1. PbHg<sub>2</sub>O<sub>6</sub>S (P-1): DFT-r2SCAN E<sub>hull</sub> 1 meV/atom, cohesive energy per atom 3.49 eV per atom, crystallographic density D<sub>x</sub> 7.70 g/cc, E<sub>form</sub> (SOC) -1.078 eV per atom